{"compound": "ytterbium platinum silicide YbPtSi", "space_group": "Pnma", "method": "r2SCAN", "elastic constant C11 [GPa]": 168, "elastic constant C12 [GPa]": 81.9, "elastic constant C13 [GPa]": 85.3, "elastic constant C22 [GPa]": 222, "elastic constant C23 [GPa]": 115, "elastic constant C33 [GPa]": 196}